Simulation summary

Hf4MoGe3 (No. 140) by PET-MAD-S 1.6 (machine-learned potential) → conventional cell volume (32 atoms) 570.2 Å³
Fe4Pt3Mn (No. 47) by PET-OMat-S (machine-learned potential) → unit cell volume 104.6 Å³, number of atoms in the cell 8
Cd2HgBe2S5 (No. 160) by MACE-MPA-0 (machine-learned potential) → unit cell volume (hexagonal axes) 643.0 Å³, number of formula units Z 3, volume per atom 21.43 Å³
AuAgI2 (R3m) by DFT-PBEsol → unit cell volume (hexagonal axes, Z = 3) 394.7 Å³
NbVN2 (No. 187) by DFT-r2SCAN → volume of the unit cell 39.01 Å³, number of atoms in the cell 4, volume per atom 9.753 Å³
Mg2Cd3ZnO6 (No. 5) by DFT-HSE06 → unit cell volume 408.0 Å³, number of atoms in the cell 24, volume per atom 17.00 Å³
MgHgSn2P4 (No. 82) by DFT-r2SCAN → conventional cell volume 403.4 Å³, number of formula units Z 2, volume per atom 25.21 Å³
Y4Co9Si5 (No. 166) by DFT-PBE → cell volume (hexagonal axes) 765.2 Å³, number of atoms in the cell 54